Calculated properties

r²SCAN predicts that Cs3PbLa4Ta5O21 [P1] has a volume of the unit cell (Z = 2) of 1220 Å³.
r²SCAN predicts that BaMg4AgIn2 [R-3m] has a unit-cell volume (hexagonal axes, 24 atoms) of 628.3 Å³.
r2SCAN+rVV10 gives Fe3Al4 [I4/mmm] a conventional cell volume (Z = 2) of 181.1 Å³.
HSE06 gives Au3Pd [P6_3/mmc] a unit-cell volume (8 atoms) of 135.2 Å³.